First-principles data

Na2LiGaP2 (sodium lithium gallium phosphide) (Ibam) by r²SCAN -> conduction-band density-of-states effective mass 1.1 m₀, CB effective density of states at 300 K 2.9e+19 per cm³, ΔE to next CB 1.11 eV, effective mass of holes 0.80 m₀, hole DOS mass m_dh 0.94 m₀, effective density of states in the valence band at 300 K 2.3e+19 per cm³
SrHgAsH (P3m1) by QSGW -> calculated direct gap E_g,dir 1.160 eV
Ca-Mg-Ag-Ga compound Ca2MgAg3Ga4 (P-4m2) by r²SCAN -> mean Bader charge on calcium atoms 1.41 e, mean Bader charge on magnesium atoms 1.48 e, mean Bader charge on silver atoms -0.86 e, mean Bader charge on gallium atoms -0.43 e
Pd-Ag-Al compound Pd2AgAl3 (P4/mmm) by r²SCAN -> Pd 4d partial density of states at the Fermi level per eV per Pd atom 0.16, Ag 4d partial density of states at the Fermi level per eV per Ag atom 0.042, Al 3p partial density of states at the Fermi level per eV per Al atom 0.26
KGeH2F8 (P-1) by r²SCAN -> ΔH_f -2.2 eV/atom
BiRe on amorphous HfSiO4 by r²SCAN with HSE06 band edges (remark: a learned potential made the glass; doubtful) -> p-type Schottky barrier height 4.479 eV
C4Cl4S3 (P-1), at 4.5 GPa by CAM-B3LYP -> calculated E_g 5.7 eV
Sc-Pd-Zn-In compound Sc2Pd4ZnIn (R-3m) by HSE06 -> DOS within ~0.2 eV of E_F 0.421 states/eV per atom
Ba2S3 (I41md) by r²SCAN+rVV10 -> energy above the hull (EAH) 39 meV atom⁻¹, E_coh 4.69 eV/atom, D_calc 4.33 g/cm3; vs lab value: density = 4.13 g/cm³ (single crystal, X-ray density, X-ray diffraction)
KTh2P3O12 (C2/c) by r²SCAN -> principal EFG component V_zz at the K site 2.19 ×10²¹ V/m², K quadrupolar asymmetry parameter η_Q 0.51, magnitude of C_Q(K) 3.19 MHz, highest zero-field quadrupole resonance frequency of the K nuclei 1.66 MHz, principal EFG component V_zz at the Th site -25.4 ×10²¹ V/m², Th quadrupolar asymmetry parameter η_Q 0.91
AgNiVO4 (silver nickel vanadium oxide) (R-3) by HSE06 -> calculated smallest valence-to-conduction band separation at the same k-point 3.67 eV, calculated band gap with SOC 3.65 eV
MgS (magnesium sulfide) (R3m), scandium-for-magnesium substitution, site 3a at 0 0 0.22, in the growth that favours it most by r²SCAN with HSE06 band edges (remark: further charges may be stable) -> midgap formation energy 0.07 eV